{"compound": "Y5Mo2O12", "space_group": "Pmn21", "system": "at 300 K", "method": "r²SCAN+U", "force from third-order IFCs as % of that from second-order IFCs at classical thermal displacements": 16, "percentage share of four-phonon interactions in the scattering of heat-conducting phonons": 7, "coherence contribution to lattice thermal conductivity in percent": 15}
{"compound": "CdI2-type CoO2", "system": "at 600 K", "method": "r²SCAN+U+rVV10", "force from third-order IFCs as % of that from second-order IFCs at classical thermal displacements": 17, "percentage share of four-phonon interactions in the scattering of heat-conducting phonons": 10, "coherence contribution to lattice thermal conductivity in percent": 0.00}
{"compound": "K2ZnSi2O6", "space_group": "C2221", "system": "at 600 K", "method": "r2SCAN", "force from third-order IFCs as % of that from second-order IFCs at classical thermal displacements": 21, "percentage share of four-phonon interactions in the scattering of heat-conducting phonons": 30, "coherence contribution to lattice thermal conductivity in percent": 53}
{"compound": "MgNiO2", "space_group": "R-3m", "system": "at 300 K", "method": "r²SCAN+U", "force from third-order IFCs as % of that from second-order IFCs at classical thermal displacements": 16, "percentage share of four-phonon interactions in the scattering of heat-conducting phonons": 6, "coherence contribution to lattice thermal conductivity in percent": 1}